{"formula": "Pr4O4S3", "sg": "Amm2", "xc": "r²SCAN shifted to the HSE06 gap", "static index of refraction (electronic only)": 2.28, "ε_∞": 5.19, "index of refraction at 589 nm": 2.38, "optical birefringence (λ → ∞)": 0.368, "birefringence value (Δn) at λ = 589 nm": 0.478, "Abbe number": 16}
{"formula": "Ba2PtZrO6", "sg": "Fm-3m", "xc": "r²SCAN with spin–orbit coupling", "900 K thermoelectric power (TEP) without doping [uV/K]": -870}
{"formula": "molybdenite (molybdenum disulphide)", "sg": "P63/mmc", "case": "substitutional W impurity at the Mo site neighboring a substitutional Cl impurity at the S site", "xc": "DFT (r2SCAN)", "trap level E_t − E_v (0/+1) [eV]": 0.71}
{"formula": "MgPd4Sb", "sg": "C2/m", "xc": "DFT (r2SCAN)", "palladium 4d density of states at the Fermi energy per eV per palladium atom": 0.33, "antimony 5s density of states at the Fermi energy per eV per antimony atom": 0.10, "antimony 5p density of states at the Fermi energy per eV per antimony atom": 0.57}
{"formula": "MgZr2Al3", "sg": "R-3m", "xc": "DFT (r2SCAN)", "theoretical E_gap [eV]": 0.00}
{"formula": "Cu2PuO2(PO4)2", "sg": "C2/m", "xc": "r²SCAN+U", "total magnetic moment per atom [μB/atom]": 0.00}
{"formula": "CaAuP", "sg": "P63/mmc", "xc": "r²SCAN with spin–orbit coupling", "remark": "The undoped crystal's own electrons and holes change the coefficient by 10 μV/K or more up to 10²⁰ per cm³ at 300 K, up to 10²⁰ at 600 K and up to 10²⁰ at 900 K, and the second set's often at heavier doping and lower temperature too. Those values, of which some even have their sign reversed, hang on the overlap, and on giving electrons and holes the same relaxation time. r2SCAN can close a real gap", "intrinsic a-axis conductivity normalised by the relaxation time τ at 300 K [×10¹⁸ per Ω m s]": 34, "intrinsic a-axis conductivity normalised by the relaxation time τ at 600 K [×10¹⁸ per Ω m s]": 37, "intrinsic a-axis conductivity normalised by the relaxation time τ at 900 K [×10¹⁸ per Ω m s]": 42, "intrinsic electrical conductivity in the c direction divided by the relaxation time at 300 K [×10¹⁸ per Ω m s]": 3.8, "intrinsic electrical conductivity in the c direction divided by the relaxation time at 600 K [×10¹⁸ per Ω m s]": 6.4, "intrinsic electrical conductivity in the c direction divided by the relaxation time at 900 K [×10¹⁸ per Ω m s]": 9.4}
{"formula": "I4/mmm Ca2ZnN2(001) on P4/nmm BiOI(001)", "xc": "r²SCAN+rVV10", "work of separation [J m⁻²]": 0.50, "minimum interfacial distance [angstrom]": 3.33}
{"formula": "GeAs2-type silicon diphosphide", "xc": "r²SCAN+rVV10", "pressure coefficient of the highest-frequency mode [cm-1/GPa]": 2.6, "Grüneisen constant of the highest-frequency vibration": 0.09, "smallest Gruneisen parameter of phonon modes at 50 cm-1 and above": -0.16, "elastic bulk modulus [GPa]": 18, "experimental value": "SiP2 (phase not stated): bulk modulus 128.4 GPa (298 K)"}
{"formula": "Ga4BiAs3", "sg": "Amm2", "xc": "r²SCAN+rVV10", "remark": "metallic, and in good metals electrons carry most of the heat", "Pugh ratio (K/G)": 1.63, "longitudinal acoustic velocity [km s⁻¹]": 4.39, "S-wave velocity V_S [km s⁻¹]": 2.55, "mean sound velocity v_m [km s⁻¹]": 2.83, "T_D [K]": 290, "κ_min [W/(m·K)]": 0.62}
{"formula": "KIBr2", "sg": "R-3m", "xc": "DFT (PBEsol)", "remark": "without LO-TO splitting", "highest-frequency Γ mode without LO–TO splitting [cm-1]": 164}
{"formula": "CaCuF4", "sg": "Pnc2", "xc": "DFT (r2SCAN)", "local magnetic moment on Cu [μB]": 0.77}